| Formula | Symmetry | Case | Functional | Remark | Result | experiment |
|---|---|---|---|---|---|---|
| LaAu$_2$Li$_2$ | I4/mmm | -0.8% biaxial strain in the (001) plane | TM | - | volume 20.5 Å³/atom | - |
| MgMoO4 | Cmcm | holes | r2SCAN + SOC | - | Seebeck coefficient at 900 K (doping 1e+18 per cm³) 739 μV/K; Seebeck coefficient at 900 K (doping 1e+19 per cm³) 540 μV/K; Seebeck coefficient at 900 K (doping 1e+20 per cm³) 345 μV/K; Seebeck coefficient at 900 K (doping 1e+21 per cm³) 167 μV/K | - |
| MgTe (magnesium telluride) | R$\bar{3}$m | at 600 K | r2SCAN+rVV10 | - | median speed (heat carriers along the best direction) 1.5 km/s; median lifetime (heat carriers along the best direction) 12 ps | - |
| Co$_2$FeSi | P4/mmm | - | r²SCAN | - | reflectance (450 nm) 55 %; reflectance (550 nm) 55 %; reflectance (633 nm) 50 %; reflectance (650 nm) 49 % | - |
| CuV$_6$O$_{15}$ | P$\bar{1}$ | - | r2SCAN+U | - | calculated whole band gap of the insulating spin 0.70 eV | - |
| C14 Laves phase Mg$_2$Cu$_3$Si | - | - | r²SCAN | - | volume 14.0 Å³/atom | - |
| Ge (110)/RuSb$_2$ (110) heterojunction | - | - | r2SCAN+rVV10 with HSE06 band edges | - | valence offset (film less substrate) 0.653 eV; conduction offset (film less substrate) 0.803 eV | - |
| Sc$_2$MgZn$_2$ | P4/mbm | - | r²SCAN | - | wavelength (dip in reflectance) 660 nm; reflectance (dip in reflectance) 54 % | - |
| HgP | C2/m | - | r²SCAN | - | shear modulus 12 GPa; Young's modulus 32 GPa | - |
| Sr$_2$Au$_{15}$Sb$_2$ | R$\bar{3}$m | 121Sb Mössbauer parameters | r²SCAN | - | isomer shift against InSb (Sb) -2.85 mm/s; quadrupole coupling (Sb) 1.92 mm/s; field gradient Vzz (Sb) -4.39 ×10²¹ V/m²; field gradient's asymmetry (Sb) 0.00 | - |
| KNH$_2$SeO$_3$ | P2$_1$/c | - | r2SCAN+rVV10 | - | energy above hull 237 meV/atom; cohesive energy 3.58 eV/atom; density 2.89 g/cm³ | - |
| CuAl2O4 | P1 | - | r2SCAN+U | - | energy above hull 69 meV/atom; density 4.57 g/cm³ | CuAl2O4 (spinel, Fd-3m): density = 4.55 g/cm³ (X-ray density) |
| Sr$_4$Se$_3$S | P4/mmm | holmium replacing strontium (HoSr), site 1a at 0 0 0 | r2SCAN+rVV10 with HSE06 band edges | further charges may be stable | unpaired electrons outside 4f shells (charge +1) 0.00; unpaired electrons outside 4f shells (charge 0) 1 | - |
| C6H6CaCl2N2O | Pc | - | r2SCAN+rVV10 | - | field gradient Vzz (Ca) -2.26 ×10²¹ V/m²; field gradient's asymmetry (Ca) 0.34; quadrupole coupling size (Ca) 2.23 MHz; highest NQR line (Ca) 0.472 MHz; field gradient Vzz (O) -13.8 ×10²¹ V/m²; field gradient's asymmetry (O) 0.55 | - |
| LaSnSbS6 | P312 | - | TASK | - | calculated band gap 1.48 eV | - |
| SrWO$_4$ (001) grown on InPO$_4$ (011) | - | - | r2SCAN+rVV10 | - | work of separation 1.18 J/m²; shortest distance across 2.08 Å; interface dipole -1.01 eV | - |